RhNiF₆ in R3̄, rhombohedral; r2SCAN+U; conduction-band density-of-states effective mass: 13 m₀; effective DOS Nc (T = 300 K): 1.1e+21 per cm³; energy offset of the next same-spin conduction band: 2.20 eV; separation between the spin-up and spin-down conduction band minima: 2.01 eV; mh*: 12 m₀; mdh*: 18 m₀
Mn₂Cd₃Te₅ in I4̄m2, tetragonal; r2SCAN+rVV10; conduction-band density-of-states effective mass: 0.25 m₀; effective DOS Nc (T = 300 K): 3.2e+18 per cm³; energy offset of the next same-spin conduction band: 0.20 eV; mh*: 1.3 m₀; mdh*: 2.8 m₀; NV (300 K): 1.2e+20 per cm³
Mg₃₁CuO₃₂ in Pm3̄m, cubic; r2SCAN meta-GGA; conduction-band density-of-states effective mass: 9.9 m₀; effective DOS Nc (T = 300 K): 7.9e+20 per cm³; energy offset of the next same-spin conduction band: 3.26 eV; separation between the spin-up and spin-down conduction band minima: 3.25 eV; mh*: 38 m₀; mdh*: 7.8 m₀
C₇H₁₄Cl₂O₃ in Pmn2₁, orthorhombic; r2SCAN+rVV10; conduction-band density-of-states effective mass: 6.9 m₀; effective DOS Nc (T = 300 K): 4.5e+20 per cm³; ΔE to next CB: 0.00 eV; mh*: 2.1 m₀; mdh*: 7.9 m₀; NV (300 K): 5.6e+20 per cm³